DFT results

HgI2-type ZnCl₂ | PBE+D3(BJ) | unit cell volume: 144.1 Å³ | number of atoms in the cell: 6
η-AuSn4 (Ccce) | PET-OMAD-S (machine-learned potential) | cell volume (20 atoms): 495.9 Å³